DFT results

Within r2SCAN+D3(BJ), AsAt₃ in R3̄ (at 1.5 GPa) is found to have a lowest optical phonon at the zone centre (negative if imaginary) of 36.55 cm⁻¹.
Within PET-MAD-S 1.6 (machine-learned potential), Mo2Ge in P4/nmm is found to have a lowest optical phonon at the zone centre (negative if imaginary) of 126.9 cm⁻¹.
BaPO₃ in C2/m was studied in MACE-MPA-0 (machine-learned potential), where its lowest optical phonon at the zone centre (negative if imaginary) equals -290.4 cm⁻¹.
Within HSE06, Zn₅S₃SeTe in Imm2 is found to have a lowest optical phonon at the zone centre (negative if imaginary) of 50.42 cm⁻¹.
NiBi₂ in C2/m (at 0.5 GPa) was studied in r2SCAN, where its lowest optical phonon at the zone centre (negative if imaginary) equals 52.89 cm⁻¹.
PtNiCu₆ in P4/mmm was studied in MACE-MPA-0 (machine-learned potential), where its lowest optical phonon at the zone centre (negative if imaginary) equals 97.48 cm⁻¹.
ScZrRuFe in F4̄3m was studied in MACE-MPA-0 (machine-learned potential), where its lowest optical phonon at the zone centre (negative if imaginary) equals 167.0 cm⁻¹.
C₂F₆S in P2₁/m (at 4 GPa) was studied in PET-MAD-S 1.6+D3(BJ) (machine-learned potential), where its lowest optical phonon at the zone centre (negative if imaginary) equals -44.76 cm⁻¹.